| formula | space group | theory | ordinary index n_o at 589 nm (E ⊥ c) | real part of the refractive index for E ∥ c at 589 nm |
|---|---|---|---|---|
| TlInPaCl6 | #163 | r2SCAN+rVV10 shifted to the HSE06 gap | 1.83 | 1.77 |